Computed values

Q: What does r2SCAN+rVV10 give for the Pm-3m CsCl(110)/Amm2 BaTiO<sub>3</sub>(010) interface?
A: The W<sub>sep</sub> is 0.782 J/m^2, the shortest film–substrate distance is 2.92 angstrom and the interface dipole Δ is -1.45 eV.

Task: estimate the r2SCAN result for Sc<sub>4</sub>PbC<sub>2</sub>S (space group P-6m2).
Answer: density of states at the Fermi level 0.19 per eV per atom

Q: What does r2SCAN with HSE06 band edges give for Si on V's site in beta-AgVO3 (space group Cm) (site 2a at 0.87 0 0.3)?
A: The zero-phonon line energy E<sub>ZPL</sub> for capture of an electron by the defect with charge 0 is 2.04 eV, the reorganization energy for electron capture by the q = 0 defect is 0.44 eV, the mean phonon energy ħω for electron capture at q = 0 is 63 meV, the classical ΔE<sub>b</sub> for nonradiative electron capture at charge 0 is 1.47 eV, the luminescence band maximum for radiative capture of an electron by the defect with charge 0 is 1.60 eV and the 300 K emission peak width (FWHM) for capture of a CBM electron by the 0 charge state is 0.43 eV.

Task: estimate the r2SCAN+SOC result for electron carriers in HgCd<sub>3</sub>O<sub>4</sub> (space group Pmn2<sub>1</sub>) (remark: The undoped crystal's own electrons and holes change the coefficient by 10 μV/K or more up to 10¹⁹ per cm³ at 300 K, up to 10¹⁹ at 600 K and up to 10¹⁹ at 900 K, and the second set's often at heavier doping and lower temperature too. Those values hang on the gap, and on giving electrons and holes the same relaxation time. r2SCAN usually makes a gap too narrow. HSE06 gives these bands a gap of 0.56 eV).
Answer: Seebeck coefficient at 900 K and a carrier concentration of 1e+18 cm⁻³ -67 μV/K, Seebeck coefficient at 900 K and a carrier concentration of 1e+19 cm⁻³ -72 μV/K and Seebeck coefficient at 900 K and a carrier concentration of 1e+20 cm⁻³ -80 μV/K

Task: estimate the r2SCAN with HSE06 band edges result for a P interstitial (P<sub>i</sub>) in zinc oxide (remark: further charges may be stable).
Answer: E<sub>ZPL</sub> (hole capture, initial charge +1) 1.95 eV, Franck–Condon shift for hole capture at charge +1 0.79 eV, ⟨ħω⟩ (h⁺ capture, initial q = +1) 63 meV, lower bound on the HR factor for hole capture at charge +1 12.6, crossing-point barrier for nonradiative multiphonon hole capture by the center in charge state +1 0.42 eV and luminescence band maximum for radiative capture of a hole by the defect with charge +1 1.16 eV

Task: estimate the r2SCAN+SOC result for Ca<sub>2</sub>ZnSb<sub>2</sub> (space group Cmc2<sub>1</sub>) (remark: The undoped crystal's own electrons and holes change the coefficient by 10 μV/K or more up to 10¹⁸ per cm³ at 600 K and up to 10¹⁹ at 900 K, and the second set's often at heavier doping and lower temperature too. Those values, of which some even have their sign reversed, hang on the gap, and on giving electrons and holes the same relaxation time. r2SCAN usually makes a gap too narrow. HSE06 gives these bands a gap of 0.49 eV).
Answer: ratio of a-axis electrical conductivity to relaxation time at 300 K without doping 0.0031 ×10¹⁸ per Ω m s, ratio of a-axis electrical conductivity to relaxation time at 600 K without doping 0.22 ×10¹⁸ per Ω m s, ratio of a-axis electrical conductivity to relaxation time at 900 K without doping 1.2 ×10¹⁸ per Ω m s, intrinsic b-axis conductivity per unit relaxation time (σ<sub>b</sub>/τ) at T = 600 K 0.078 ×10¹⁸ per Ω m s and intrinsic b-axis conductivity per unit relaxation time (σ<sub>b</sub>/τ) at T = 900 K 0.39 ×10¹⁸ per Ω m s

Q: What does r2SCAN give for Ti3B (space group P21/m)?
A: The ΔE<sub>f</sub> is -0.4 eV atom⁻¹.

Task: estimate the r2SCAN+rVV10 result for Sn<sub>2</sub>SSe<sub>3</sub> (space group P-3m1).
Answer: calculated E<sub>g</sub> (direct) 1.135 eV

Q: What does r2SCAN give for CaEu2ReO6 (space group P21/c)?
A: The Eu atomic magnetic moment μ(Eu) is 6.43 μB and the Re atomic magnetic moment μ(Re) is 0.84 μB.

Task: estimate the PBEsol result for ScPt<sub>6</sub>Ag (space group P4/mmm).
Answer: K<sub>0</sub> 232 GPa

Q: What does r2SCAN+rVV10 give for a neutral Zr vacancy (V<sub>Zr</sub>) (site 2 of 2) in Hf<sub>3</sub>Zr<sub>4</sub>N<sub>7</sub> (space group R3) (28-atom cell)?
A: The DOS within ~0.4 eV of E<sub>F</sub> is 0.235 states/eV per atom.

Task: estimate the r2SCAN+U shifted to the HSE06 gap result for ZnFeF<sub>5</sub> (space group P2<sub>1</sub>/c).
Answer: refractive index in the long-wavelength limit 1.54, high-frequency dielectric constant 2.38, refractive index at 589 nm 1.56, long-wavelength birefringence 0.029, birefringence at 589 nm 0.033 and Abbe number 40

Task: estimate the r2SCAN result for Zr<sub>2</sub>AlSn<sub>3</sub> (space group Amm2).
Answer: calculated band gap including spin-orbit coupling 0.00 eV

Task: estimate the r2SCAN result for NaCmF<sub>4</sub> (space group P3).
Answer: net magnetic moment 2.33 μB per formula unit and magnetisation μ<sub>0M</sub> 0.35 T

Q: What does r2SCAN give for Ca<sub>2</sub>CuAu<sub>3</sub>Al<sub>4</sub> (space group P-4m2)?
A: The reflectivity at 450 nm is 64 %, the reflectivity at 550 nm is 63 %, the reflectivity at 633 nm is 70 % and the reflectivity at 650 nm is 70 %.

Q: What does r2SCAN+rVV10 give for CsSmGeSe<sub>4</sub> (space group P2<sub>1</sub>2<sub>1</sub>2<sub>1</sub>)?
A: The K<sub>0</sub> is 23 GPa.

Task: estimate the r2SCAN+rVV10 result for Li<sub>3</sub>Mg<sub>5</sub>PbSb<sub>3</sub> (space group R3m).
Answer: energy above hull (E<sub>hull</sub>) 8 meV per atom, atomisation energy per atom 2.66 eV atom⁻¹, ρ 4.00 g/cm^3 and formation energy with SOC -0.549 eV atom⁻¹

Task: estimate the r2SCAN+U result for calcium ferrite (space group I4<sub>1</sub>/amd).
Answer: V<sub>zz</sub> at the Ca nucleus 0.44 ×10²¹ V/m², Ca quadrupolar asymmetry parameter η<sub>Q</sub> 0.09, size of the Ca NMR quadrupolar coupling C<sub>Q</sub> 0.437 MHz, maximum calcium nuclear quadrupole resonance (NQR) frequency 0.093 MHz, V<sub>zz</sub> at the Fe nucleus -4.66 ×10²¹ V/m² and Fe quadrupolar asymmetry parameter η<sub>Q</sub> 0.12

Q: What does r2SCAN+rVV10 give for the Pm-3n V<sub>3</sub>Si(100)/P6<sub>3</sub>/mmc Ru(0001) interface, lattice match 2?
A: The W<sub>sep</sub> is 5.30 J/m^2, the shortest film–substrate distance is 2.44 angstrom and the contact potential is -0.842 eV.

Q: What does r2SCAN+rVV10 give for C<sub>20</sub>H<sub>14</sub>OS (space group P2<sub>1</sub>/m)?
A: The VB1–VB2 splitting is 0.32 eV.

Q: What does r2SCAN+rVV10 give for the I4<sub>1</sub>/amd Sn(100)/Pnma Pt<sub>2</sub>Ge<sub>3</sub>(100) interface, lattice match 3?
A: The shortest film–substrate distance is 2.68 angstrom and the contact potential is -0.644 eV.

Task: estimate the PBEsol+U result for K3ErV2O8 (space group P-3m1).
Answer: maximum spin magnetic moment on a single atom 2.947 μB

Q: What does r2SCAN+rVV10 give for antifluorite beryllium carbide?
A: The K<sub>0</sub> is 208 GPa.

Q: What does r2SCAN give for Sr2Pd2Zn (space group Immm)?
A: The size of the Pd NMR quadrupolar coupling C<sub>Q</sub> is 172 MHz, the maximum palladium nuclear quadrupole resonance (NQR) frequency is 46.1 MHz, the V<sub>zz</sub> at the Zn nucleus is 7.16 ×10²¹ V/m², the Zn quadrupolar asymmetry parameter η<sub>Q</sub> is 0.79, the size of the Zn NMR quadrupolar coupling C<sub>Q</sub> is 21.1 MHz and the maximum zinc nuclear quadrupole resonance (NQR) frequency is 5.79 MHz.